Calculated properties

Q: What does r²SCAN+U shifted to the HSE06 gap give for monoclinic Co3Cr3Te2O16 [Cm]?
A: The direct absorption edge (α = 10 μm⁻¹) is 1.68 eV and the coefficient of direct absorption for 589 nm light is 6.9 per μm.

Q: What does r²SCAN+rVV10 shifted to the HSE06 gap give for In5GaCl8 [F-43m]?
A: The direct absorption edge (α = 10 μm⁻¹) is 3.83 eV, the coefficient of direct absorption for 589 nm light is 0.00 per μm and the theoretical maximum power conversion efficiency of a 0.5 μm thick solar cell from direct absorption is 0.4 %.

Q: What does r²SCAN shifted to the HSE06 gap give for orthorhombic SrCa2IrO5 [Immm]?
A: The direct absorption edge (α = 10 μm⁻¹) is 1.08 eV and the theoretical maximum power conversion efficiency of a 0.5 μm thick solar cell from direct absorption is 24.2 %.